Calculated properties

CrKP₂O₇ in P2₁/c, no. 14; r2SCAN+U; conventional cell volume (Z = 4): 571.1 Å³
ordered Hf₀.₅Zr₀.₅SSe in P1, no. 1; PET-OMAD-S+D3(BJ) (machine-learned potential); volume of the conventional unit cell: 128.6 Å³; number of atoms in the cell: 6
Nb₂CoO₆ in P4₂/mnm, no. 136; r2SCAN+U; unit-cell volume (Z = 2): 206.5 Å³
TiCr₂Na₂Te₆ in C2/m, no. 12; r2SCAN+rVV10; cell volume V: 609.6 Å³; number of formula units Z: 2
IrPbCa₂O₆ in P2₁/c, no. 14; DFT-r2SCAN; unit cell volume: 254.4 Å³; number of atoms in the cell: 20
CaK₂Cl₄ in C2/m, no. 12; r2SCAN+D3(BJ); unit cell volume: 388.0 Å³; number of atoms in the cell: 14; volume per atom: 27.72 Å³
MgCa₃O₁₂ in C2, no. 5; MACE-MPA-0+D3(BJ) (machine-learned potential); unit cell volume: 371.9 Å³; number of formula units Z: 2
Si₂GeO₆ in C222, no. 21; PET-OMAD-S (machine-learned potential); cell volume V (18 atoms): 263.9 Å³
CdClF in R3̄m, no. 166; r2SCAN+rVV10; cell volume (hexagonal axes, 18 atoms): 337.1 Å³
K2AcSbSe4 in P2/m; DFT-r2SCAN; cell volume: 257.0 Å³; number of formula units Z: 1
PdBi in P6₃/mmc, no. 194; DFT-PBEsol; unit-cell volume: 89.81 Å³; number of formula units Z: 2
HgBa₂S₅ in Pnma, no. 62; rVV10; volume of the unit cell (32 atoms): 896.3 Å³
AgY₂ in I4/mmm, no. 139; DFT-r2SCAN; cell volume V: 163.5 Å³; number of atoms in the cell: 6; volume per atom: 27.25 Å³
TeO₂ in P3₁21, no. 152; DFT-r2SCAN; cell volume: 141.9 Å³; number of atoms in the cell: 9
Mn₄SmCa₃O₁₂ in Pm, no. 6; PBE+U; volume of the unit cell (Z = 1): 222.6 Å³; volume per atom: 11.13 Å³
Sn₂CdBeP₄ in I4̄, no. 82; DFT-PBEsol; unit cell volume: 354.5 Å³; number of atoms in the cell: 16; volume per atom: 22.16 Å³
Mn₃SbTe₂ in Cm, no. 8; DFT-r2SCAN; unit cell volume (Z = 2): 370.3 Å³
Cs₂SI₄ in I4/mmm, no. 139; PET-MAD-S 1.6 (machine-learned potential); cell volume V: 721.2 Å³; number of atoms in the cell: 14
Ga₂MgLa₂ in P4/mbm, no. 127; DFT-r2SCAN; cell volume: 271.6 Å³; number of atoms in the cell: 10
ZnLiAsO₄ in I4̄, no. 82; MS-PBEl; unit cell volume (Z = 2): 188.0 Å³
alpha-quartz SiO₂ in P3₁21, no. 152; AM05; volume of the conventional unit cell: 112.7 Å³; number of atoms in the cell: 9; volume per atom: 12.52 Å³
Pt₂Rh₃Ru₂ in C2/m, no. 12; DFT (LDA); unit cell volume (14 atoms): 190.9 Å³; volume per atom: 13.64 Å³
AgTbBaTe₃ in Cmcm, no. 63; r2SCAN+rVV10; cell volume V: 769.9 Å³; number of atoms in the cell: 24; volume per atom: 32.08 Å³
AlAgSiS₄ in I4̄, no. 82; DFT-PBEsol; cell volume: 288.1 Å³; number of formula units Z: 2; volume per atom: 20.58 Å³
C₆H₁₀Ag₂I₂N₂S₂ in P1̄, no. 2; r2SCAN+rVV10; conventional cell volume: 636.5 Å³; number of formula units Z: 2; volume per atom: 13.26 Å³
NiPt₂Ru in P4/mmm, no. 123; DFT-PBEsol; conventional cell volume: 53.98 Å³; number of atoms in the cell: 4; volume per atom: 13.50 Å³
Ga₆P₃As₂Sb in Pmm2, no. 25; GFN1-xTB (tight binding); cell volume: 287.6 Å³; number of atoms in the cell: 12
ZnNa₂Ge in F4̄3m, no. 216; DFT-PBEsol; cell volume: 303.3 Å³; number of atoms in the cell: 16
ordered Zr₀.₇₅Ti₀.₂₅N in I4/mmm, no. 139; DFT-r2SCAN; unit cell volume: 184.1 Å³; number of atoms in the cell: 16
IrB₃ in P6̄m2, no. 187; PET-OMAD-S (machine-learned potential); volume of the unit cell: 33.69 Å³; number of formula units Z: 1
(C₈H₁₄N₂)Cl₂ in P1̄, no. 2; r2SCAN+rVV10; unit cell volume (26 atoms): 236.9 Å³
CaFeOS in P21; HISS; unit cell volume (Z = 2): 143.0 Å³